First-principles data

With r2SCAN, we obtain for Hf5Mn4Pd (P4/mmm) a magnetic moment per atom of 0.00 μB per atom. With r²SCAN+rVV10, we obtain for TiCu4As2P2 (I4/mmm, no. 139) (remark: the magnetic order is undecided) a magnetic moment per atom of 0.00 μB per atom. Calculations on the calcium lutetium sulfide Ca2LuS3 (P-3m1, no. 164) with r2SCAN yield a magnetic moment per atom of 0.00 μB per atom. With HSE06, we obtain for KMgBO3 (P213, no. 198) a magnetic moment per atom of 0.00 μB per atom. With r2SCAN, we obtain for the barium iron sulfide BaFe2S3 (Pmc21, no. 26) a magnetic moment per atom of 0.00 μB per atom. With r2SCAN, we obtain for Sr2Ca2PtSbTe3 (P63/mmc, no. 194) a magnetic moment per atom of 0.00 μB per atom. In experiments on CrPt3 (Pm-3m), the saturation moment per atom is 0.545 μB (Cu3Au type, 0 K, ordered state). Calculations on L12 CrPt3 (Pm-3m, no. 221) with LDA yield a magnetic moment per atom of 0.65 μB per atom. With r²SCAN+SOC, we obtain for Mn2OsC6As6 (P-31m, no. 162) a magnetic moment per atom of 0.67 μB per atom. Calculations on SiN2S3O14 (P321, no. 150) with rev-vdW-DF2 yield a magnetic moment per atom of 0.00 μB per atom. With r²SCAN+U, we obtain for the potassium yttrium plutonium oxide K2YPuO6 (Fm-3m, no. 225) a magnetic moment per atom of 0.00 μB per atom. Calculations on the sodium rhenium fluoride NaReF6 (R-3m, no. 166) with r2SCAN yield a magnetic moment per atom of 0.25 μB per atom. With r2SCAN, we obtain for Ti2VCoZnSi (Pmmn, no. 59) (remark: the magnetic order is undecided) a magnetic moment per atom of 0.21 μB per atom. Calculations on the cesium potassium molybdenum chloride Cs2KMoCl6 (Fm-3m, no. 225) with LDA yield a magnetic moment per atom of 0.30 μB per atom. With r²SCAN+U, we obtain for 3R-CuRhO2 a magnetic moment per atom of 0.00 μB per atom. With r2SCAN, we obtain for the gadolinium copper silicide Gd2CuSi3 (Fmmm, no. 69) a magnetic moment per atom of 0.00 μB per atom. With r2SCAN, we obtain for NpP2IO8 (P-1) a magnetic moment per atom of 0.06 μB per atom. Calculations on TlPrS2 (R-3m) with r2SCAN (remark: 4f moments left out) yield a magnetic moment per atom of 0.00 μB per atom. Calculations on KLi3Lu4Si4O16 (P1, no. 1) with r²SCANh yield a magnetic moment per atom of 0.00 μB per atom. With r²SCAN+U, we obtain for the nickel chromium tin oxide Ni2CrSnO6 (R3, no. 146) a magnetic moment per atom of 0.60 μB per atom. Calculations on the lanthanum chromium silicide LaCr2Si2 (I4/mmm, no. 139) (ε_[110] = -1.6%, uniaxial) with BEEF-vdW yield a magnetic moment per atom of 0.00 μB per atom. Calculations on RuCo2Pt5Ni2 intermetallic (P2/m, no. 10) with PBEsol+SOC yield a magnetic moment per atom of 0.63 μB per atom. With r2SCAN, we obtain for Co7Ge3Si (P-6m2, no. 187) a magnetic moment per atom of 0.54 μB per atom. When YCo (amorphous) is measured, the saturation moment per atom is 0.3 μB (film, 4.2 K). With r2SCAN, we obtain for CrB-type YCo (Cmcm, no. 63) a magnetic moment per atom of 0.00 μB per atom. With WC, we obtain for Mn2FePd6 intermetallic (Fmmm, no. 69) (remark: not the ground state) a magnetic moment per atom of 1.37 μB per atom.